Computed values

L21 Pd2HfAl
functional: rev-vdW-DF2
unit cell volume: 260.8 Å³
number of formula units Z: 4
volume per atom: 16.30 Å³

TiO2 (titanium dioxide) (P42/nmc)
functional: PET-OMAD-S (machine-learned potential)
unit cell volume (6 atoms): 57.82 Å³

KBr3 (potassium tribromide) (Pbca)
functional: r2SCAN+rVV10
unit cell volume (16 atoms): 526.7 Å³
volume per atom: 32.92 Å³

TiRh3In2 (P4/mmm)
functional: PBEsol
unit cell volume: 94.24 Å³
number of atoms in the cell: 6

Al7C3N3 (P63mc)
functional: r²SCAN
unit cell volume (26 atoms): 288.3 Å³

ScZrRh2 (Fm-3m)
functional: r²SCAN
unit cell volume: 274.4 Å³
number of atoms in the cell: 16

rutile-type iridium oxide
functional: PBE
unit cell volume: 65.04 Å³
number of formula units Z: 2

Mo4AlC3 (P63/mmc)
functional: PBEsol
unit cell volume: 190.1 Å³
number of atoms in the cell: 16

BaSrZr2O6 (I-42m)
functional: MACE-MPA-0 (machine-learned potential)
unit cell volume: 298.2 Å³
number of formula units Z: 2

TaReS2Se2 (R3m)
functional: PBE+D3(BJ)
unit cell volume (hexagonal axes): 337.2 Å³
number of formula units Z: 3
volume per atom: 18.73 Å³

ZrMg5 (P2/m)
functional: SCAN+rVV10
unit cell volume: 131.6 Å³
number of formula units Z: 1
volume per atom: 21.93 Å³

MnNi (Pnma)
functional: r²SCAN
unit cell volume: 95.36 Å³
number of atoms in the cell: 8

Mo3WS6 (Pm)
functional: r²SCAN
unit cell volume: 167.1 Å³
number of atoms in the cell: 10
volume per atom: 16.71 Å³

MgScHf (I4mm)
functional: WC
unit cell volume: 133.7 Å³
number of formula units Z: 2
volume per atom: 22.28 Å³

CaPtGa (P213)
functional: r²SCAN
unit cell volume: 279.2 Å³
number of formula units Z: 4
volume per atom: 23.27 Å³

D022 niobium trialuminide
functional: LDA
unit cell volume (8 atoms): 122.3 Å³
volume per atom: 15.28 Å³